First-principles data

Task: estimate the PBEsol result for the titanium palladium germanide TiPdGe in F-43m.
Answer: lattice parameter a 5.885 Å, D_calc 7.394 g cm⁻³, ⟨dNN⟩ 2.548 Å, shortest Pd–X distance (X in the first shell) 2.548 Å and longest Pd bond length in the first coordination shell 2.548 Å

Q: What does HSE06 give for Ge3N4 (trigermanium tetranitride) in I-43d?
A: The calculated largest gap near EF is 2.976 eV and the calculated HOMO-LUMO gap is 2.976 eV.

Task: estimate the r²SCAN+D4 result for Al2 Cl2 Te4 Zr1 in P-3m1.
Answer: calculated band gap 0.0 eV

Q: What does MACE-MPA-0 (machine-learned potential) give for Zr2TaSbN4 in P-6m2?
A: The cell volume per atom is 13 Å3/atom.

Task: estimate the r2SCAN result for Ca2PtZn in Pmc21.
Answer: calculated band gap 0.0 eV

Q: What does PBEsol give for Ba2 Cl1 F3 in P4/nmm?
A: The cell volume per atom is 21 Å3/atom.

Task: estimate the r2SCAN result for the barium scandium protactinium oxide Ba2ScPaO6 in I4/m.
Answer: high-frequency dielectric constant ε∞ (r2SCAN) 4.32

Q: What does SevenNet-l3i5 (machine-learned potential) give for cubic scandium(III) nitride (+0.75% isotropic strain within the (001) plane)?
A: The E(ε) − E(0) is 1.638 meV/atom and the half-trace of the in-plane stress tensor (compression negative) is 2.985 GPa.

Task: estimate the r2SCAN result for C1 Hf4 N3 in Cmmm.
Answer: magnetization M 0.0 μB per atom

Task: estimate the PBEsol+DMFT at 600 K with U = 4.2 eV result for the manganese technetium oxide MnTcO3 in R-3 (u: 4.2, double counting: following, kelvin: 600).
Answer: DMFT magnetic-ion character of the band-edge states (lesser of the two edge values, 0 if there is no gap or a broad band defines it) 65 %

Q: What does r²SCAN+rVV10 give for the sodium bismuth antimonide Na2BiSb in P4/mmm?
A: The B0 is 36 GPa.

Q: What does r²SCAN+rVV10 give for the lithium tin antimonide Li4SnSb3 in P4/mmm?
A: The D_calc is 5.01 g cm⁻³, the ΔE vs. competing phases is 63 meV/atom, the atomisation energy per atom is 2.72 eV per atom and the DOS at the Fermi level is 0.24 per eV per atom.